First-principles data

formula; space group; theory; result
ε-tellurium tetraiodide; -; r2SCAN0; "unit-cell volume 3670 Å³; number of formula units Z 16"
AgGaSe₂ (silver gallium diselenide); P4₂/m; r2SCAN; "unit cell volume (8 atoms) 249.9 Å³; volume per atom 31.24 Å³"
SbS; P-3m1; vdW-DF3-opt1; cell volume V (12 atoms) 299.4 Å³
Sr₃MgOs₂O₉; P-3m1; r2SCAN; "volume of the unit cell (15 atoms) 184.5 Å³; volume per atom 12.30 Å³"
Cd₄SnS₅; Imm2; r2SCAN+D3(BJ); cell volume V (20 atoms) 529.3 Å³
PbBiScO₆; P4₂nm; r2SCAN+rVV10; "unit-cell volume 237.1 Å³; number of formula units Z 2; volume per atom 13.17 Å³"
Cs₂NaScH₆; Fm-3m; HSE06; unit cell volume (Z = 4) 733.3 Å³
VNiGe₂Si₂; F222; PET-OMat-S (machine-learned potential); cell volume (Z = 4) 330.5 Å³
V₄Ni₃Co; P4/mmm; PBEsol; "conventional cell volume 93.05 Å³; number of atoms in the cell 8"
Hf₈Sb₂As; C2/m; r2SCAN; "conventional cell volume 482.5 Å³; number of formula units Z 2"
Ta₄NbMo₂; Cmmm; HSE12s+SOC; cell volume (14 atoms) 247.1 Å³
alpha-WB; I41/amd; vdW-DF-cx; volume of the conventional unit cell (Z = 8) 165.4 Å³
Sn₃CGe₂; P3m1; r2SCAN; "unit cell volume 146.4 Å³; number of atoms in the cell 6"
FeCoB₂; P2₁/m; SevenNet-l3i5 (machine-learned potential); "cell volume V 63.08 Å³; number of atoms in the cell 8"
Ba₃SnS₄; Pmm2; PBEsol; "cell volume (Z = 1) 240.8 Å³; volume per atom 30.10 Å³"
TaPd₁₂In₃; P4/mmm; r2SCAN; unit-cell volume (16 atoms) 252.6 Å³
LiCrO(SO4); C2/c; r2SCAN+U; "unit cell volume 347.2 Å³; number of formula units Z 4"
InGaPSb; P3m1; HSE06; unit-cell volume (4 atoms) 109.0 Å³
Cd₂Zn₃Se₄Te; Imm2; PBE; "volume of the unit cell 542.6 Å³; number of formula units Z 2; volume per atom 27.13 Å³"
CsCl-type ScCu; -; LDA; "unit cell volume (2 atoms) 31.99 Å³; volume per atom 15.99 Å³"
InBi₂Se₄; Pbam; PBEsol; "unit cell volume 371.6 Å³; number of atoms in the cell 14; volume per atom 26.55 Å³"
CaZn₂AsP; P3m1; PET-OMat-S (machine-learned potential); "unit cell volume 102.1 Å³; number of formula units Z 1"
Y2Fe3Ir; P63/mmc; PBE; conventional cell volume (12 atoms) 197.5 Å³
LaMnZn₂; P4/mmm; CHGNet 0.3.0 (machine-learned potential); "unit cell volume 80.62 Å³; number of atoms in the cell 4"
Nb6Al2InC3; Cm; PBEsol; cell volume (24 atoms) 353.1 Å³
Ag₂HgSiSe₂Te₂; C2; HSE06; unit cell volume (Z = 2) 462.9 Å³
SrSnO₂; P4mm; rev-vdW-DF2; "unit cell volume 67.75 Å³; number of atoms in the cell 4"
NbMo₂Pt; P4/mmm; TM; unit cell volume (4 atoms) 63.49 Å³
Pm₄NiO₇; C2/m; r2SCAN; "cell volume (Z = 2) 332.4 Å³; volume per atom 13.85 Å³"
ZrTi₂SnC; P4/mmm; r2SCAN; unit cell volume (5 atoms) 82.75 Å³
TmPt₄In; F-43m; r2SCAN; volume of the unit cell (24 atoms) 431.0 Å³
LiC₂S₂; C2/m; PET-MAD-S 1.6 (machine-learned potential); "unit-cell volume 368.7 Å³; number of atoms in the cell 20"